PtSnTe3S (P3m1, No. 156), under uniaxial strain of +1% in the [11-20] direction
functional: LDA
remark: doubtful: it relaxed to a cell whose proportions differ from the given one's by over 8%
density of electronic states g(E) within roughly 0.2 eV on either side of the Fermi level: 0.454 states/eV per atom
strain energy: 0.421 meV/atom
σ (uniaxial, tension positive): 0.653 GPa

LaMgAl (P-62m, No. 189)
functional: r²SCAN
plasmonic FOM (−Re ε/Im ε) at 633 nm: 0.37
fraction of incident sunlight absorbed by an opaque specimen: 38 %
fraction of daylight transmitted by a 10-nm-thick film: 20 %
width of the hyperbolic region: 0.00 eV
interband ε_2 averaged over 800–2500 nm: 42

ZrNb5 (Cmmm, No. 65)
functional: r²SCAN
G-modulus: 24.9 GPa
Young's modulus: 70.9 GPa
transverse contraction ratio: 0.42
ρ_calc: 8.21 g/cc
inverse volume compressibility: 153 GPa
universal anisotropy: 3.1

TiCuZnSn (Pmmm, No. 47)
functional: r²SCAN
ε_2^inter(0.5 eV): 22
ε_2^inter(0.75 eV): 22
ε_2^inter(1 eV): 20
ε_2^inter(1.25 eV): 17
ε_2^inter(1.5 eV): 16
ε_2^inter(2 eV): 19

Ag0.25Cu1.75CdGeS4 (Pmn21, No. 31), random alloy
functional: HSE
calculated SOC-corrected band gap: 1.64 eV
calculated band gap bowing parameter: 0.37 eV

ZrIn3 (I4/mmm)
functional: r²SCAN
a-axis resistivity at 300 K: 14 micro-ohm cm
electrical resistivity along the c axis at 300 K: 15 micro-ohm cm

MgNiF6 (R-3)
functional: r2SCAN+U
elastic tensor component C11: 84.1 GPa
elastic tensor component C12: -1.0 GPa
elastic tensor component C13: 39.8 GPa
elastic tensor component C33: 121 GPa
elastic tensor component C44: 60.8 GPa
elastic tensor component C14: -24.4 GPa

ordered Ba0.5Sr0.5Ni3 (R-3m, No. 166), SL with (m, n) = (1, 1)
functional: GGA-PBEsol
remark: doubtful
density of electronic states g(E) within roughly 0.4 eV on either side of the Fermi level: 1.281 states/eV per atom

HfTi2Ni4Sb4 (I-42m), (001) surface, ending in half a plane of Ni over HfSb2, from the bulk band edges
functional: r²SCAN
VBM depth below vacuum: 4.6 eV

ScYS3 (R3c, No. 161)
functional: PET-OMat-S (machine-learned potential)
lowest optical phonon frequency at Γ (imaginary shown as negative): 96.25 1/cm

Ca3MoO6 (P21/c, No. 14)
functional: r²SCAN
static ε_r: 29

CaRh2Ga (P63/mmc, No. 194)
functional: r²SCAN
formation enthalpy: -0.7 eV per atom

Sc2MnIn (P4/mmm, No. 123)
functional: r²SCAN
plasma frequency ω_p: 3.94 eV
√⟨v_F²⟩: 3.90 ×10⁵ m/s
resistivity–mean free path product (ρλ): 14.7 ×10⁻¹⁶ Ω m²
smallest intraband plasma frequency: 3.04 eV
maximum plasma frequency: 4.31 eV
best-axis ρλ: 12.7 ×10⁻¹⁶ Ω m²

(110) Cr3Si-type Nb3Pt surface, terminated by a half layer of Nb over Nb and Pt
functional: r²SCAN
E_vac − E_F: 4.0 eV

NbAg3 (P4/nmm, No. 129), under uniaxial strain of -0.5% in the [001] direction
functional: r²SCAN
reflectivity at 589 nm: 66.74 %
index of refraction at 589 nm: 2.089
optical extinction coefficient at a wavelength of 589 nm: 3.948
index of refraction at 193 nm: 1.047
optical extinction coefficient at a wavelength of 193 nm: 1.774

C9H12CuN4O6 (P-1, No. 2)
functional: r2SCAN+rVV10
formation enthalpy: -0.5 eV per atom

Na2U2S5 (Cmce, No. 64)
functional: r²SCAN
largest spin magnetic moment in an atom-centered sphere: 1.86 μB

ScHBrCl (P63mc), at 600 K
functional: r2SCAN+rVV10
lattice thermal conductivity κ_L in the a direction: 6.5 W/m-K
b-axis lattice thermal conductivity: 6.5 W/m-K
phonon thermal conductivity parallel to c: 0.69 W/m-K

ordered Ba0.5Ca0.5Te2 (P4/nbm, No. 125), calculated at 300 K
functional: r2SCAN+rVV10
heat-carrier mean free path (median): 21 nm
median v_g (heat carriers): 1.9 km s⁻¹
thermal-conductivity-weighted median phonon lifetime: 10 ps

Ag2CuAl (Pmmm, No. 47)
functional: GGA-PBEsol
formation enthalpy: 0.0 eV per atom

Cs2RbSn2Br7 (I4/mmm, No. 139)
functional: r2SCAN+rVV10
energy above hull (E_hull): 34 meV/atom
cohesive energy: 3.07 eV per atom
ρ_calc: 3.95 g/cc
formation energy E_f calculated with spin–orbit coupling (SOC): -1.426 eV per atom

IrPd3Cu4 (P4/mmm)
functional: r2SCAN+SOC
density of electronic states g(E) within roughly 0.2 eV on either side of the Fermi level: 0.870 states/eV per atom

KCuPdO2 (Imma, No. 74)
functional: r²SCAN
V_zz at the K nucleus: 2.30 ×10²¹ V/m²
η of the EFG at K: 0.44
magnitude of e²qQ/h at the K site: 3.35 MHz
highest NQR transition frequency for K: 1.73 MHz
V_zz at the Cu nucleus: -9.28 ×10²¹ V/m²
η of the EFG at Cu: 0.43

SrAgCuZn (R3m)
functional: r2SCAN+D3(BJ)-ATM
formation enthalpy: -0.1 eV per atom